Q: What does DFT-LDA give for the (001) surface of CaPt2Be2 (space group I4/mmm)?
A: The work function Φ is 2.24 eV.

Q: What does r²SCAN+rVV10 give for Ce3GeK3S8 (space group R-3m, no. 166)?
A: The Ce 5d contribution to N(E_F) in states per eV per Ce atom is 0.008, the Ce 4f contribution to N(E_F) in states per eV per Ce atom is 4.56, the Ge 4s contribution to N(E_F) in states per eV per Ge atom is 0.007, the Ge 4p contribution to N(E_F) in states per eV per Ge atom is 0.002 and the S 3p contribution to N(E_F) in states per eV per S atom is 0.006.

Q: What does rVV10 give for ClGeH3 (space group Cmc2_1, no. 36) (under an applied pressure of 6 GPa) (remark: without LO-TO splitting)?
A: The top zone-centre optical mode is 2228 cm-1.

Task: estimate the r²SCAN+rVV10 result for InPY2 (space group R-3m, no. 166).
Answer: DOS at the Fermi level 0.43 per eV per atom

Task: estimate the r²SCAN result for MgPd8Zn2 (space group C2/m, no. 12).
Answer: ρλ product along the least favorable axis 24.2 ×10⁻¹⁶ Ω m²

Q: What does r²SCAN give for Ag substituting for Ni in Hf2NiAsP (space group P63/mmc) (1 in 6)?
A: The unit cell dimension a is 3.809 Å, the cell parameter along the c axis is 13.18 Å, the average nearest-neighbor distance at the 3-coordinate dopant site is 2.343 Å and the relative change in mean atomic volume is 1.962 %.

Q: What does r²SCAN give for F6K2Re (space group P4_2/mnm, no. 136)?
A: The valence-band hole effective mass within the ab plane is 38 m₀.

Task: estimate the HSE06 with r²SCAN's spin-orbit shift result for a bilayer with Mo0.5W0.5Se2 on top of MoSe2.
Answer: theoretical band gap E_g of MoSe2 1.79 eV and theoretical band gap E_g of Mo0.5W0.5Se2 1.76 eV

Task: estimate the r²SCAN result for CaIrLa2 (space group R3m, no. 160).
Answer: logarithmic derivative of the magnetic moment with respect to volume -2.47

Task: estimate the r²SCAN result for FrNbO8P2 (space group C2/m, no. 12).
Answer: theoretical band gap 3.15 eV

Q: What does r²SCAN+rVV10 give for Br8Ca3Mg (space group R-3m, no. 166)?
A: The conduction-band density-of-states effective mass is 0.52 m₀, the CB effective density of states at 300 K is 9.4e+18 per cm³, the energy distance from the lowest conduction band to the next is 0.47 eV, the effective hole mass is 1.2 m₀, the valence-band density-of-states effective mass is 1.7 m₀ and the N_v at 300 K is 5.6e+19 per cm³.

Q: What does GGA-PBEsol give for Au2V (space group Cmcm, no. 63)?
A: The ΔE_f is -0.04 eV/atom.

Q: What does r²SCAN+rVV10 give for In2Se5 (space group I4/m, no. 87)?
A: The ∂E_g/∂p is -46.6 meV/GPa, the theoretical hydrostatic deformation potential of the gap (dE_g/dlnV) is 1.27 eV, the theoretical dE_g^dir/d ln V is -0.19 eV and the bulk modulus is 27.2 GPa.

Task: estimate the r²SCAN + SOC result for AgBiSr2 (space group Fm-3m, no. 225) (remark: The undoped crystal's own electrons and holes change the coefficient by 10 μV/K or more up to 10¹⁹ per cm³ at 300 K, up to 10²⁰ at 600 K and up to 10²⁰ at 900 K, and the second set's often at heavier doping and lower temperature too. Those values, of which some even have their sign reversed, hang on the gap, and on giving electrons and holes the same relaxation time. r2SCAN usually makes a gap too narrow. HSE06 gives these bands a gap of 0.04 eV).
Answer: Seebeck coefficient S (undoped, DOS scattering, 300 K) 106 μV K⁻¹, Seebeck coefficient S (undoped, DOS scattering, 600 K) 62 μV K⁻¹ and Seebeck coefficient S (undoped, DOS scattering, 900 K) 46 μV K⁻¹

Q: What does r²SCAN give for Zr2Co5GaB2 (space group P4/mbm) (remark: metallic, and in good metals electrons carry most of the heat)?
A: The Pugh ratio (K/G) is 1.85, the longitudinal sound velocity is 6.38 km s⁻¹, the shear wave velocity is 3.58 km s⁻¹, the mean acoustic wave velocity is 3.98 km s⁻¹, the T_D is 525 K and the minimum phonon thermal conductivity is 1.5 W/m·K.

Task: estimate the r²SCAN+rVV10 result for AlC (space group R-3m, no. 166).
Answer: ρ_calc 2.83 g/cm³, E_compound − E_competing phases 70 meV per atom and cohesive energy E_c 5.85 eV/atom

Q: What does r²SCAN with HSE06 band edges give for a missing selenium atom (VSe) in CaMgSe2 (space group R-3m, no. 166) (remark: further charges may be stable)?
A: The FWHM at 300 K of the luminescence from hole capture by a centre of charge +1 is 0.48 eV.

Q: What does r²SCAN give for pyrochlore Dy2O7Tc2 (at a temperature of 300 K)?
A: The ω at 50% κ_ph accumulation (100 nm grains) is 65 cm-1 and the ω at 90% κ_ph accumulation (100 nm grains) is 240 cm-1.

Task: estimate the r²SCAN result for ordered CdS0.5Te0.5 (space group P3m1, no. 156).
Answer: lowest zone-center optical phonon frequency (negative if imaginary) 33.07 cm-1, mean κ_lat (T = 300 K) 4.760 W/m·K, κ_lat ⊥ c at 300 K 5.011 W/m·K, lattice thermal conductivity parallel to c (300 K) 4.256 W/m·K and isotopically pure lattice thermal conductivity κ_pure at 300 K, averaged over x, y and z 4.840 W/m·K

Task: estimate the r²SCAN+rVV10 result for Br4GdI2Li3 (space group C2, no. 5).
Answer: ΔE_f -1.73 eV/atom

Task: estimate the r²SCAN result for cubic NTa.
Answer: cohesive energy per atom 7.33 eV/atom
Measurements on NTa (hexagonal, P-62m) find a cohesive energy of 7.8 eV per atom (atomization enthalpy at 298 K, thermochemical cycle).

Q: What does r²SCAN give for Ga2Ru3Zr (space group P4/mmm, no. 123)?
A: The abs(C_Q) for Ga is 7.14 MHz and the frequency of the uppermost Ga NQR line is 3.57 MHz.

Task: estimate the r²SCAN result for LaRuZn4 (space group Cmmm).
Answer: real part of the relative permittivity at 633 nm 9.5 and ε_2 at 633 nm 17

Task: estimate the r²SCAN result for O6RuScTi (space group P-31c, no. 163).
Answer: principal component of the electric field gradient at the oxygen site 5.72 ×10²¹ V/m², oxygen electric field gradient (EFG) asymmetry parameter 0.43, abs(C_Q) for O 3.54 MHz and frequency of the uppermost O NQR line 1.03 MHz

Q: What does GGA-PBEsol give for ordered Hg0.8Zn0.2S0.8Se0.2 (space group R3m, no. 160) (same cell size and shape as Cd4ZnS4Se)?
A: The lowest zone-center optical phonon frequency (negative if imaginary) is 19.09 cm-1.

Q: What does r²SCAN+rVV10 give for cubic AlAs(110)/orthorhombic InBr(110)?
A: The work of separation per unit area is 0.620 J/m², the minimum distance across the interface d_min is 2.36 Å and the potential step due to the interface dipole is 1.07 eV.

Task: estimate the r²SCAN+rVV10 with HSE06 band edges result for P4/nmm BaHCl(001) on R3m GeTe(11-20).
Answer: band offset VBM(BaHCl) − VBM(GeTe) -1.47 eV and band offset CBM(BaHCl) − CBM(GeTe) 2.26 eV

Q: What does HSE give for IrO6SrTe (space group P312, no. 149)?
A: The electronic dielectric constant is 4.01, the index of refraction is 2.00, the refractive index anisotropy (Δn) is 0.411, the reflectance R (hν < E_g) is 0.111 and the electronic polarisability is 15.3 Å³ per formula unit.

Q: What does GGA-PBEsol give for the (010) face of CdMgTe3Zn (space group Imm2, no. 44) (slab thickness = 8.9 Å)?
A: The E_vac − E_CBM is 3.62 eV.

Q: What does r²SCAN give for AlSiY (space group I4_1md, no. 109)?
A: The ħω_p is 1.30 eV, the Fermi velocity v_F (rms) is 4.72 ×10⁵ m/s, the product of resistivity and mean free path is 148 ×10⁻¹⁶ Ω m², the ħω_p,min is 1.03 eV, the ħω_p (max) is 1.42 eV and the resistivity–mean free path product along the best axis is 131 ×10⁻¹⁶ Ω m².

Task: estimate the r²SCAN+rVV10 result for C7H6BFO2 (space group P-1).
Answer: O 2p electron count per atom (filled states) 4.8, centre of gravity of the occupied O 2p states with respect to the top of the valence band -4.26 eV, F 2p electron count per atom (filled states) 5.3 and centre of gravity of the occupied F 2p states with respect to the top of the valence band -5.43 eV

Q: What does r²SCAN+U give for MoNbO6Pa (space group P-31c, no. 163)?
A: The energy above the convex hull is 181 meV per atom, the ρ_calc is 7.36 g/cm³ and the heat of formation with spin-orbit effects included is -2.905 eV/atom.